Simulation summary

C14H14F6N2O6S2 (space group P-1)
functional: r2SCAN+rVV10 shifted to the HSE06 gap
refractive index in the long-wavelength limit: 1.65
ε_inf: 2.73
refractive index at 589 nm: 1.69
birefringence Δn at long wavelengths: 0.249
birefringence value (Δn) at λ = 589 nm: 0.289
Abbe number: 25